Cs3La2YSe6 in #12 / r2SCAN+rVV10 shifted to the HSE06 gap / RI (λ = 589 nm, ⊥ ab plane) 2.31 / refractive index for 589 nm light polarised parallel to the b-axis 2.42 / refractive index for 589 nm light polarised parallel to the a-axis 2.42
BiOSe(103) in #139, top layer a half layer of Bi, then OSe, from the bulk band edges / HSE / surface electron affinity χ 4.37 eV
Ni4Au in #166 / EAM (force field) / lowest ω_opt(Γ) (< 0 if imaginary) 47.31 cm^-1
orthorhombic perovskite BaTiO3(010)/Bi2In4S9(001) stack / r2SCAN+rVV10 with HSE06 band edges / valence band lineup (film measured from the substrate) -1.77 eV
Fm-3m LaSe(100) on Fm-3m LaS(100) / r2SCAN+rVV10 / work per unit area to separate the interface into two free surfaces 1.58 J m⁻² / minimum interfacial distance 2.92 Å / contact potential difference 0.384 eV
Zn2BeO3 in #44, F_{O} defect, site 2b at 0 0.5 0.3 / r2SCAN with HSE06 band edges / charge-state transition level (1+/0) referenced to the VBM 3.52 eV / charge-state transition level (1+/0) under the CBM 0.06 eV
C5H8NO8PSr2 in #2 / r2SCAN+rVV10 / second-order elastic constant C11 94.8 GPa / second-order elastic constant C12 28.0 GPa / second-order elastic constant C13 14.1 GPa / second-order elastic constant C22 87.8 GPa / second-order elastic constant C23 18.6 GPa / second-order elastic constant C33 37.8 GPa
Pt5Ag4 in #139 / OFR2 / calculated E_gap 0.00 eV
RbCoScS3 in #11 / r²SCAN / formation energy from the elements -1.49 eV/atom
Sc3SiN2 in P63/mmc / r²SCAN / formation energy from the elements -1.65 eV/atom
ErRh3Si2 in #74 / r²SCAN / product of resistivity and electron mean free path along the least favourable axis 70.9 ×10⁻¹⁶ Ω m²
MgMn3Rh3P4 in #187 / r²SCAN / calculated E_gap 0.00 eV
MoCuAl2 in P4/mmm / r²SCAN / fractional change in magnetic moment per fractional change in volume 1.64 / incompressibility K 161 GPa
Au4Cu3In in #12, neutral Au_{In} defect, 32-atom cell, from the pure elements / r²SCAN (remark: doubtful) / formation enthalpy 0.48 eV
CoIn3 in #136 / r²SCAN / R at λ = 450 nm 61 % / R at λ = 550 nm 54 % / R at λ = 633 nm 50 % / R at λ = 650 nm 50 %
InAl3As4 in P-43m, interstitial As / HSE (remark: further charges may be stable) / charge-state transition level (1+/1-) referenced to the VBM 1.31 eV / charge-state transition level (1+/1-) under the CBM 0.87 eV
CsPbCrCl6 in P312 / r2SCAN+U+rVV10 / magnetic moment 0.00 Bohr magnetons per atom
Sc2Mn3Ru in #194 / GGA-PBEsol / calculated E_gap 0.00 eV
Mn2V3W(PO4)6 in P1 / r2SCAN+U / energy above the ground-state hull 18 meV/atom / mass density 3.75 g/cc
TiRhSn in #8 / r²SCAN / formation energy from the elements -0.69 eV/atom
Rb6NpO6 in #148 / r2SCAN+U / average Rb Bader charge 0.81 e / average Np Bader charge 2.74 e / average O Bader charge -1.27 e
MgSc6S8 in #225 / r²SCAN / bare Drude plasma energy 4.60 eV / lowest plasmon energy 2.04 eV / photon-energy span of the clear window above the plasmon 1.21 eV / Q_LSP (−ε′/ε″) at 633 nm 0.50 / absorptance averaged over the solar spectrum in the opaque limit 53 % / luminous transmittance T_lum for a 10 nm thin film 92 %
BiScUO6 in #163 / r2SCAN shifted to the HSE06 gap / E_onset (direct absorption, α = 1/μm) 3.34 eV / calculated blueshift of the absorption onset from the bandgap 0.28 eV / E_onset (direct absorption, α = 10/μm) 4.01 eV / optical absorption coefficient for vertical transitions at a wavelength of 589 nm 0.00 per μm / ideal solar cell efficiency for a 0.5 μm thick absorber with direct absorption only 1.9 %
Cs3Sr2Br4Cl3 in #44 / r2SCAN+rVV10 / electron DOS effective mass 0.41 m0 / effective DOS Nc (T = 300 K) 6.5e+18 per cm³ / spacing of the two lowest CBs 0.51 eV / effective hole mass 8.3 m0 / hole DOS effective mass 9.9 m0 / hole effective density of states (Nv) at 300 K 7.8e+20 per cm³